{"compound": "Cu6Se3S", "space_group": "R3", "method": "vdW-DF3-opt2", "V/N [Å³ per atom]": 16.1}
{"compound": "V2WMo", "space_group": "Fm-3m", "method": "DFT (r2SCAN)", "V/N [Å³ per atom]": 14.3}
{"compound": "Nb3MoRu", "space_group": "Cmcm", "method": "DFT (r2SCAN)", "V/N [Å³ per atom]": 16.6}
{"compound": "GeSi5", "space_group": "I-4m2", "system": "at 3 GPa", "method": "DFT (LDA)", "V/N [Å³ per atom]": 19.5}